When an ultrathin sheet of PoSbBr (P3m1) (1L) is calculated with r2SCAN+D3(BJ), the cleavage energy is 0.39 J/m². We ran HSE06+D3 on a sheet of SnTeS4 (P2/m) (1 layer) and found that its cleavage energy is 0.21 J/m². We ran r2SCAN+D3(BJ) on a sheet of HfTaTi2Se8 (C2/m) (2 layers) and found that its cleavage energy is 0.42 J/m². When an ultrathin sheet of Zr2Hf3S8Te2 (Cm) (layer count 2) is calculated with HSE06+D3, the cleavage energy is 0.24 J/m². When an ultrathin sheet of MoNb2Se6 (C2/m) (1L) is calculated with r2SCAN+D3(BJ), the cleavage energy is 0.46 J/m². When an ultrathin sheet of Ga5InSe5S (Cm) (layer count 2) is calculated with HSE06+D3, the cleavage energy is 0.20 J/m². We ran r2SCAN+D3(BJ) on an ultrathin sheet of ordered HfS1.5Te0.5 (C2/m) (layer count 4) and found that its cleavage energy is 0.35 J/m². When an ultrathin sheet of Mo2ZrSe4Te2 (Cm) (1L) is calculated with rVV10, the cleavage energy is 0.46 J/m². We ran r2SCAN+D3(BJ) on an ultrathin sheet of SnIrS4 (P2/m) (layer count 2) and found that its cleavage energy is 0.30 J/m². When a sheet of CdMn2Br6 (C2/m) (1 layer) is calculated with r2SCAN+rVV10, the cleavage energy is 0.20 J/m². When an ultrathin sheet of Te2Se (P63mc) (layer count 2) is calculated with rVV10, the cleavage energy is 0.51 J/m². We ran rVV10 on an ultrathin sheet of V2TiHfSe8 (C2/m) (1L) and found that its cleavage energy is 0.44 J/m². When a sheet of Sn2PtSe6 (P-31m) (4 layers) is calculated with r2SCAN+rVV10, the cleavage energy is 0.29 J/m². When an ultrathin sheet of Sc2CF2 (R-3m) (layer count 3) is calculated with r2SCAN+D3(BJ), the cleavage energy is 0.34 J/m². We ran r2SCAN+D4 on a sheet of Ga6Te5Se (Cm) (2 layers) and found that its cleavage energy is 0.24 J/m². When an ultrathin sheet of ZrBrCl (R3m) (1L) is calculated with rVV10, the cleavage energy is 0.34 J/m². We ran r2SCAN+rVV10 on a sheet of WSnS4 (Pmmn) (4 layers) and found that its cleavage energy is 0.37 J/m². We ran optB88-vdW on an ultrathin sheet of ReMoTaSe6 (Cm) (layer count 2) and found that its cleavage energy is 0.42 J/m². We ran rev-vdW-DF2 on an ultrathin sheet of BiSb3Te6 (Pm) (layer count 2) (remark: doubtful) and found that its cleavage energy is 0.28 J/m². When an ultrathin sheet of SnTaSe4 (C2/m) (layer count 3) is calculated with r2SCAN+D3(BJ), the cleavage energy is 0.38 J/m². We ran rVV10 on a sheet of AuTlBr4 (C2/m) (1 layer) and found that its cleavage energy is 0.29 J/m². We ran r2SCAN+D3(BJ) on an ultrathin sheet of gamma-H4NBr (1L) and found that its cleavage energy is 0.36 J/m². We ran r2SCAN+D3(BJ)+SOC on a sheet of HfZrSnS6 (R3) (2 layers) and found that its cleavage energy is 0.32 J/m². We ran r2SCAN+D3(BJ) on an ultrathin sheet of β-As2Te3 (layer count 3) and found that its cleavage energy is 0.38 J/m².